sinoite (Si2ON2) / G₀W₀@r2SCAN / onset of fast impact ionization (II) by conduction electrons in one-shot GW 12.3 eV / hole energy at the onset of rapid impact ionization from G₀W₀ 14.9 eV / G0W0 electron lifetime at 15 eV above the CBM 2.62 fs / one-shot GW band gap adopted for the impact-ionization rate calculation 7.63 eV